Calculated properties

At the r2SCAN level, TiMn3Pt12 [P4/mmm, no. 123] shows a sizes of spin moments (with spin-orbit coupling, Mn) of 4.07 μB and a net spin moment (with spin-orbit coupling) of 13.67 μB per formula unit. At the r2SCAN level, Y2ScIn9 [P4/mmm] shows an interband ε2 (0.5 eV) of 50, an interband ε2 (0.75 eV) of 21, an interband ε2 (1 eV) of 38, an interband ε2 (1.25 eV) of 43, an interband ε2 (1.5 eV) of 39 and an interband ε2 (2 eV) of 28.